When a sheet of SnMgSSe (+0.75% biaxial strain in its plane) is calculated with PBEsol, the mean distance to the nearest neighbour is 2.550 Å, the height between the outermost atoms is 4.699 Å, the shortest distance from Se to its first shell of neighbours is 2.753 Å and the longest distance from Se to its first shell of neighbours is 2.753 Å. We ran PBEsol on Hg2Al (space group P21/m) (on the lattice of Ag2Al) and found that its mean distance to the nearest neighbour is 2.684 Å and its mean distance from the Hg site to its 12 nearest neighbours is 2.877 Å. When Sr2HfPtO6 (space group C2/m) (+3% biaxial strain in the (001) plane, other dimensions held) is calculated with r²SCAN, the mean distance to the nearest neighbour is 2.158 Å, the shortest distance from Pt to its first shell of neighbours is 2.042 Å and the longest distance from Pt to its first shell of neighbours is 2.046 Å. We ran HSE06 on tetragonal cadmium aluminate (space group P-42m) (in the unit cell of CdGa2O4) and found that its mean distance to the nearest neighbour is 1.869 Å and its mean distance from the Al site to its 4 nearest neighbours is 1.804 Å. We ran r²SCAN on monoclinic silver metaphosphate (space group C2/m) (in the unit cell of AgAsO3) and found that its mean distance to the nearest neighbour is 1.881 Å and its mean distance from the P site to its 6 nearest neighbours is 1.795 Å. When a thin (100)-oriented layer of Hf5In2 (~13 Å thick ({211} of the parent cubic lattice), outermost Hf replaced by Zr) is calculated with PBEsol, the mean distance to the nearest neighbour is 3.000 Å, the height between the outermost atoms is 11.34 Å and the distance from a replaced site to the nearest atom of the rest of the film is 2.934 Å. When a monoclinic Ag2V2TiS6(110) slab (space group C2/m) (9.5 Å slab) is calculated with r²SCAN, the mean distance to the nearest neighbour is 2.288 Å, the distance between the film's outermost nuclei is 9.107 Å and the shortest distance between two atoms is 2.161 Å. We ran r²SCAN on a tetragonal Mg2Pt(101) slab (space group I4/mcm) (18.9 Å slab) and found that its mean distance to the nearest neighbour is 2.669 Å, its distance between the film's outermost nuclei is 17.34 Å and its shortest distance between two atoms is 2.579 Å. We ran r²SCAN on MgZnO2 (space group C2/m) (+3% biaxial strain in the (001) plane, other dimensions held) and found that its mean distance to the nearest neighbour is 2.138 Å, its shortest distance from Zn to its first shell of neighbours is 2.146 Å and its longest distance from Zn to its first shell of neighbours is 2.196 Å. When orthorhombic Mg2Ni4AsP3 (space group Amm2) (under +3.6% shear between [100] and [001]) is calculated with r²SCAN, the mean distance to the nearest neighbour is 2.354 Å, the shortest distance from As to its first shell of neighbours is 2.319 Å and the longest distance from As to its first shell of neighbours is 2.368 Å. We ran PBEsol on the (10-10) surface of ZrIrAs (space group P-62m) (5.7 Å film) and found that its mean distance to the nearest neighbour is 2.555 Å, its distance between the film's outermost nuclei is 4.223 Å and its shortest distance between two atoms is 2.472 Å. We ran r²SCAN on tetragonal W3ReO12 (space group I4mm) (remark: doubtful: two programs disagree under PBEsol) and found that its mean distance to the nearest neighbour is 1.833 Å and its mean distance from the Re site to its 5 nearest neighbours is 1.852 Å. We ran r²SCAN on a tetragonal TiCoPtGa(100) slab (space group I-4m2) (5.8 Å slab) and found that its mean distance to the nearest neighbour is 2.454 Å, its distance between the film's outermost nuclei is 4.408 Å and its shortest distance between two atoms is 2.353 Å. We ran HSE06+D3 on a 2D form of orthorhombic YFBr2 (space group Immm) (number of layers: 2) and found that its mean distance to the nearest neighbour is 2.482 Å, its height between the outermost atoms is 10.56 Å and its mean spacing of the layers is 6.722 Å. We ran r²SCAN on rhombohedral Mg4RhPd2Ag (space group R-3m) (+3% (0001) biaxial strain, out-of-plane dimension fixed) and found that its mean distance to the nearest neighbour is 2.692 Å, its shortest distance from Ag to its first shell of neighbours is 2.839 Å and its longest distance from Ag to its first shell of neighbours is 3.209 Å. When trigonal SrInVF6 (space group P312) (in the unit cell of CaInVF6) is calculated with HSE06, the mean distance to the nearest neighbour is 2.079 Å and the mean distance from the Sr site to its 6 nearest neighbours is 2.376 Å. When orthorhombic Ba3CdO4 (space group Cmmm) (in the unit cell of Ba3SrO4) is calculated with r²SCAN, the mean distance to the nearest neighbour is 2.664 Å and the mean distance from the Cd site to its 6 nearest neighbours is 2.659 Å. We ran r²SCAN on an orthorhombic TiCoGa2(001) slab (space group Cmcm) (9.2 Å slab) and found that its mean distance to the nearest neighbour is 2.412 Å, its distance between the film's outermost nuclei is 8.598 Å and its shortest distance between two atoms is 2.356 Å. We ran PBEsol on the (10-11) surface of D019 Fe3Ge (space group P63/mmc) (9.0 Å film) and found that its mean distance to the nearest neighbour is 2.418 Å, its distance between the film's outermost nuclei is 8.107 Å and its shortest distance between two atoms is 2.357 Å. When monoclinic C3H6CrN2O6 (space group P2_1/m) (-2.25% (001) biaxial strain, out-of-plane dimension fixed) is calculated with r²SCAN+rVV10, the mean distance to the nearest neighbour is 1.194 Å, the shortest distance from Cr to its first shell of neighbours is 1.561 Å and the longest distance from Cr to its first shell of neighbours is 1.561 Å. When a tetragonal YNi2Zn4(101) slab (space group I4/mmm) (11.7 Å slab) is calculated with r²SCAN, the mean distance to the nearest neighbour is 2.503 Å, the distance between the film's outermost nuclei is 10.52 Å and the shortest distance between two atoms is 2.433 Å. We ran r²SCAN on scheelite-type yttrium orthovanadate (-3% (100) biaxial strain, out-of-plane dimension fixed) and found that its mean distance to the nearest neighbour is 1.807 Å, its shortest distance from V to its first shell of neighbours is 1.707 Å and its longest distance from V to its first shell of neighbours is 1.713 Å. When a tetragonal Cr8N(100) slab (space group P4_2/mnm) (8.2 Å slab) is calculated with r²SCAN, the mean distance to the nearest neighbour is 2.112 Å, the distance between the film's outermost nuclei is 6.781 Å and the shortest distance between two atoms is 1.842 Å. We ran r²SCAN+rVV10 on a sheet of CoTeBr (space group Pmmn) (2 layers) and found that its mean distance to the nearest neighbour is 2.454 Å, its height between the outermost atoms is 13.06 Å and its mean spacing of the layers is 7.528 Å.